Calculated properties

[HSE06+D3] tetragonal AgGaS2: volume of the conventional unit cell = 333.8 Å³, number of atoms in the cell = 16, volume per atom = 20.86 Å³
[PET-OMAD-S (machine-learned potential)] BaSr2Ge3O9 [P4/mmm]: volume of the conventional unit cell = 169.9 Å³, number of atoms in the cell = 15